{"formula": "C₄H₆AgN₃", "sg": "Pna2₁", "xc": "r2SCAN+rVV10 shifted to the HSE06 gap", "refractive index at long wavelengths": 1.77, "electronic permittivity": 3.15, "refractive index at 589 nm": 1.80, "birefringence at long wavelengths": 0.078, "birefringence at 589 nm": 0.085, "Abbe number": 36}
{"formula": "DyY₃N₄", "sg": "Pm3̄m", "xc": "r2SCAN shifted to the HSE06 gap", "remark": "4f levels left out", "refractive index at long wavelengths": 2.94, "electronic permittivity": 8.65, "refractive index at 589 nm": 2.99, "onset of direct absorption at 1 per μm [eV]": 1.39, "calculated onset above band gap [eV]": 0.36, "onset of direct absorption at 10 per μm [eV]": 1.55}
{"formula": "K3Y2InS6", "sg": "C2/m", "xc": "r2SCAN+rVV10 shifted to the HSE06 gap", "refractive index at long wavelengths": 2.20, "electronic permittivity": 4.86, "refractive index at 589 nm": 2.32, "birefringence at long wavelengths": 0.118, "birefringence at 589 nm": 0.165, "Abbe number": 13}
{"formula": "Rb3CuTe2", "sg": "R-3c", "xc": "r2SCAN+rVV10 shifted to the HSE06 gap", "refractive index at long wavelengths": 1.95, "electronic permittivity": 3.81, "refractive index at 589 nm": 2.07, "birefringence at long wavelengths": 0.219, "birefringence at 589 nm": 0.279, "Abbe number": 10}
{"formula": "Ca₃In₂P₄", "sg": "Pnnm", "xc": "r2SCAN shifted to the HSE06 gap", "refractive index at long wavelengths": 2.96, "electronic permittivity": 8.77, "refractive index at 589 nm": 3.34, "birefringence at long wavelengths": 0.118, "birefringence at 589 nm": 0.222, "onset of direct absorption at 1 per μm [eV]": 1.65}
{"formula": "Rb₂SiOS₂", "sg": "C2/m", "xc": "r2SCAN+rVV10 shifted to the HSE06 gap", "refractive index at long wavelengths": 1.77, "electronic permittivity": 3.15, "refractive index at 589 nm": 1.81, "birefringence at long wavelengths": 0.158, "birefringence at 589 nm": 0.180, "Abbe number": 29}
{"formula": "AlNbO₄", "sg": "C2/m", "xc": "r2SCAN shifted to the HSE06 gap", "refractive index at long wavelengths": 1.98, "electronic permittivity": 3.91, "refractive index at 589 nm": 2.02, "birefringence at long wavelengths": 0.103, "birefringence at 589 nm": 0.110, "Abbe number": 33}
{"formula": "K₂Pb(BO₃)₂", "sg": "R3̄m", "xc": "r2SCAN shifted to the HSE06 gap", "refractive index at long wavelengths": 1.77, "electronic permittivity": 3.13, "refractive index at 589 nm": 1.81, "birefringence at long wavelengths": 0.087, "birefringence at 589 nm": 0.110, "onset of direct absorption at 1 per μm [eV]": 3.48}
{"formula": "Sr₂Al₂GeO₇", "sg": "P2₁", "xc": "r2SCAN shifted to the HSE06 gap", "refractive index at long wavelengths": 1.68, "electronic permittivity": 2.81, "refractive index at 589 nm": 1.69, "birefringence at long wavelengths": 0.021, "birefringence at 589 nm": 0.022, "Abbe number": 57}
{"formula": "Cd₆TiO₈", "sg": "Fm3̄m", "xc": "r2SCAN shifted to the HSE06 gap", "refractive index at long wavelengths": 2.19, "electronic permittivity": 4.79, "refractive index at 589 nm": 2.31, "onset of direct absorption at 1 per μm [eV]": 2.76, "calculated onset above band gap [eV]": 1.09, "onset of direct absorption at 10 per μm [eV]": 3.72}
{"formula": "CdTeAt", "sg": "C2/m", "xc": "r2SCAN shifted to the HSE06 gap + spin-orbit coupling", "refractive index at long wavelengths": 2.79, "electronic permittivity": 7.76, "refractive index at 589 nm": 3.49, "birefringence at long wavelengths": 0.796, "birefringence at 589 nm": 1.897, "onset of direct absorption at 1 per μm [eV]": 1.55}
{"formula": "Bi₂ScO₄I", "sg": "P4/mmm", "xc": "r2SCAN shifted to the HSE06 gap + spin-orbit coupling", "refractive index at long wavelengths": 2.53, "electronic permittivity": 6.42, "refractive index at 589 nm": 2.76, "birefringence at long wavelengths": 0.045, "birefringence at 589 nm": 0.088, "onset of direct absorption at 1 per μm [eV]": 2.30}
{"formula": "NpBr4", "sg": "C2/m", "xc": "r2SCAN+rVV10 shifted to the HSE06 gap", "refractive index at long wavelengths": 2.09, "electronic permittivity": 4.37, "refractive index at 589 nm": 2.29, "birefringence at long wavelengths": 0.131, "birefringence at 589 nm": 0.186, "onset of direct absorption at 1 per μm [eV]": 2.27}
{"formula": "C₆H₆N₆O₃", "sg": "P2₁/m", "xc": "r2SCAN+rVV10 shifted to the HSE06 gap", "refractive index at long wavelengths": 1.80, "electronic permittivity": 3.25, "refractive index at 589 nm": 1.88, "birefringence at long wavelengths": 0.530, "birefringence at 589 nm": 0.651, "Abbe number": 12}
{"formula": "Rb₂Si₂O₅", "sg": "C2/c", "xc": "r2SCAN shifted to the HSE06 gap", "refractive index at long wavelengths": 1.53, "electronic permittivity": 2.35, "refractive index at 589 nm": 1.54, "birefringence at long wavelengths": 0.010, "birefringence at 589 nm": 0.010, "Abbe number": 69}
{"formula": "Li₂SiTe₃", "sg": "Cmc2₁", "xc": "r2SCAN+rVV10 shifted to the HSE06 gap", "refractive index at long wavelengths": 2.50, "electronic permittivity": 6.24, "refractive index at 589 nm": 2.79, "birefringence at long wavelengths": 0.141, "birefringence at 589 nm": 0.287, "onset of direct absorption at 1 per μm [eV]": 2.39}